| crystal | symmetry | system | theory | remark | result |
|---|---|---|---|---|---|
| bcc antimony | - | under 2 GPa | MN15-L | - | DOS near EF (about ±0.2 eV) 0.592 states/eV per atom; mean carrier speed at the Fermi energy 14.99 10⁵ m/s |
| GeAsTe3 | P-31m, trigonal | - | HSE06+SOC | - | undoped electrical conductivity over relaxation time along the a axis at 300 K 0.00011 ×10¹⁸ per Ω m s; undoped electrical conductivity over relaxation time along the a axis at 600 K 0.045 ×10¹⁸ per Ω m s; undoped electrical conductivity over relaxation time along the a axis at 900 K 0.42 ×10¹⁸ per Ω m s; σcc/τ at zero doping and T = 300 K 3.8e-05 ×10¹⁸ per Ω m s; σcc/τ at zero doping and T = 600 K 0.020 ×10¹⁸ per Ω m s; σcc/τ at zero doping and T = 900 K 0.23 ×10¹⁸ per Ω m s |
| Ba6PtS5 (barium platinum sulfide) | C2/m, monoclinic | - | r2SCAN+rVV10 | - | calculated min. direct gap 2.91 eV; calculated E_gap with SO coupling 2.60 eV |
| barite-type rubidium perchlorate | - | - | r²SCAN | - | avg. Bader charge (Rb) 0.92 e; avg. Bader charge (Cl) 3.33 e; avg. Bader charge (O) -1.06 e |
| MgZnO2 (magnesium zinc oxide) | Pna2_1, orthorhombic | - | r²SCAN | signs depend on the cell's orientation | piezo coefficient d15 9.7 pC/N; piezo coefficient d24 9.6 pC/N; piezo coefficient d31 6.9 pC/N; piezo coefficient d32 7.1 pC/N; piezo coefficient d33 -15.6 pC/N |
| CsKTl2F4 (cesium potassium thallium fluoride) | P2/m, monoclinic | - | r²SCAN | - | energy above the convex hull 55 meV atom⁻¹; energy of cohesion 3.49 eV atom⁻¹; mass per unit volume 6.10 g cm⁻³; formation energy with SOC -2.288 eV atom⁻¹ |
| CrVSe4 (chromium vanadium selenide) | P-6m2, hexagonal | - | r2SCAN+rVV10 | - | opposite-spin valence band edge below the VBM 0.20 eV; CBM offset between the two spin channels 0.00 eV |
| Zn2La2SbAsO2 | P4mm, tetragonal | absolute temperature 300 K | r²SCAN | - | median heat-carrier MFP 21 nm; median group velocity of heat-carrying phonons 2.2 km s⁻¹; thermal-conductivity-weighted median phonon lifetime 11 ps |
| Ba2Au3Ga4Si (barium gold gallium silicide) | P-4m2, tetragonal | - | r²SCAN | - | Fermi-level DOS projected onto Ba 5d orbitals (per eV per Ba atom) 0.60; Fermi-level DOS projected onto Au 5d orbitals (per eV per Au atom) 0.11; Fermi-level DOS projected onto Ga 4s orbitals (per eV per Ga atom) 0.088; Fermi-level DOS projected onto Ga 4p orbitals (per eV per Ga atom) 0.55; Fermi-level DOS projected onto Si 3p orbitals (per eV per Si atom) 0.43 |
| Cd2SnSiAs4 | I-4 | Co on Sn's site, in the growth that favours it most | r2SCAN+rVV10 with HSE06 band edges | - | defect formation energy at mid-gap 1.98 eV |
| ScHf2Al2 | P4/mbm | - | r²SCAN | - | Drude plasma frequency 3.85 eV; root-mean-square Fermi velocity 3.63 ×10⁵ m/s; ρλ 13.4 ×10⁻¹⁶ Ω m²; minimum plasma frequency 2.53 eV; plasma frequency along the direction where it is highest 5.63 eV; ρ × λ (best axis) 7.13 ×10⁻¹⁶ Ω m² |
| La8As3NTe4 | R-3m | - | r2SCAN+rVV10 | - | DOS(EF) 0.41 per eV per atom |
| HfWGa | Pmmn | - | r²SCAN | - | calculated band-gap energy 0.00 eV |
| Sn (100)/Mg (10-11) stack | - | - | r2SCAN+rVV10 | - | interface separation energy 1.32 J/m²; shortest interatomic distance across the interface 2.98 Å; work function difference (Sn minus Mg) 0.215 eV |
| ZrTiB4 | P6/mmm | (10-13) surface | r²SCAN | - | E_surf 3.38 J/m² |
| Pd5TlAs (palladium thallium arsenide) | P4/mmm, tetragonal | - | r²SCAN | - | rms vibrational amplitude of palladium in the c direction at 298 K 0.082 Å; rms thermal displacement of Pd atoms normal to the c axis at 298 K 0.085 Å; rms vibrational amplitude of thallium in the c direction at 298 K 0.083 Å; rms thermal displacement of Tl atoms normal to the c axis at 298 K 0.082 Å; rms vibrational amplitude of arsenic in the c direction at 298 K 0.077 Å; rms thermal displacement of As atoms normal to the c axis at 298 K 0.073 Å |
| Cu2TeS | R3m, rhombohedral | - | r²SCAN | - | formation enthalpy -0.15 eV atom⁻¹ |
| MnCaO2Cl | C2/m, monoclinic | - | r²SCAN | - | modulus of rigidity (G) 29 GPa; Young modulus 77 GPa |
| YCo2NiB (yttrium cobalt nickel boride) | P4/mmm, tetragonal | - | r²SCAN | - | principal EFG component Vzz at the Ni site -1.94 ×10²¹ V/m²; EFG asymmetry (Ni) 0.20; Ni NQCC (absolute value) 7.61 MHz; Ni NQR frequency ν_NQR (highest line) 3.83 MHz; principal EFG component Vzz at the B site -0.12 ×10²¹ V/m²; EFG asymmetry (B) 0.95 |
| cesium cyanate (CsOCN) | Ima2, orthorhombic | - | r²SCAN | - | volume per atom 21.4 A^3/atom |
| Sc2HfC2 (scandium hafnium carbide) | Immm, orthorhombic | - | MACE-MPA-0 (machine-learned potential) | - | K0 137 GPa |
| intermetallic Ti2Co3Pt3 | Pmmm, orthorhombic | - | r²SCAN | - | Ti magnetic moment -0.52 Bohr magnetons |
| intermetallic BaRhZnGa | R3m, rhombohedral | - | r²SCAN | - | Fermi-level DOS projected onto Ba 5d orbitals (per eV per Ba atom) 0.70; Fermi-level DOS projected onto Rh 4d orbitals (per eV per Rh atom) 0.50; Fermi-level DOS projected onto Zn 3d orbitals (per eV per Zn atom) 0.012; Fermi-level DOS projected onto Ga 4s orbitals (per eV per Ga atom) 0.036; Fermi-level DOS projected onto Ga 4p orbitals (per eV per Ga atom) 0.59 |
| Co3Ni3Al5Ge (cobalt nickel aluminum germanide) | Cmm2, orthorhombic | using the Co3Ru3Al5Ge cell parameters | PBEsol | - | DOS near EF (about ±0.4 eV) 0.516 states/eV per atom; spin polarization near the Fermi level -1.87 %; largest on-site spin moment 0.614 Bohr magnetons |